Calculated properties

Calculations on 1T-TiSe2 (space group P-3m1) with PBEsol with the coupling to phonons yield an electronic heat capacity coefficient γel of 3.48 mJ/(mol K²).
Calculations on tetragonal Pd4Sr2As3 (space group I-4m2) with PBEsol with the coupling to phonons yield an electronic heat capacity coefficient γel of 11.95 mJ/(mol K²).
Calculations on hexagonal Pb2Hg2ThRa (space group P-6m2) with PBEsol with the coupling to phonons yield an electronic heat capacity coefficient γel of 2.15 mJ/(mol K²).